r²SCAN+rVV10 shifted to the HSE06 gap run on Tl2CeBr2Cl4 (C2/m) finished: computed blueshift of the absorption onset from the bandgap = 0.25 eV, direct optical absorption onset E_onset at 10 μm⁻¹ = 3.08 eV, absorption coefficient at 589 nm from direct transitions = 0.00 per μm, ideal solar cell efficiency for a 0.5 μm thick absorber with direct absorption only = 7.4 %
r²SCAN shifted to the HSE06 gap + SOC run on Rb3Au2TlBi2 (Pm) finished: computed blueshift of the absorption onset from the bandgap = 0.81 eV, direct optical absorption onset E_onset at 10 μm⁻¹ = 1.06 eV, absorption coefficient at 589 nm from direct transitions = 37 per μm, ideal solar cell efficiency for a 0.5 μm thick absorber with direct absorption only = 0.1 %